DFT results

crystal; symmetry; method; result
BiInS2; P21/m; r2SCAN meta-GGA; "phonon mean free path at 50% cumulative lattice thermal conductivity at 300 K (BTE, r2SCAN) 11.3 nm; proportion of the scattering of heat-conducting phonons due to four-phonon processes at 300 K with the r²SCAN meta-GGA 12.1 %"
Tl2B12H12; Fm-3; r2SCAN+rVV10; "phonon mean free path at 50% cumulative lattice thermal conductivity at 300 K (BTE, r2SCAN) 23.8 nm; proportion of heat-carrying phonon scattering due to four-phonon interactions in an r2SCAN BTE calculation at 300 K 7.0 %"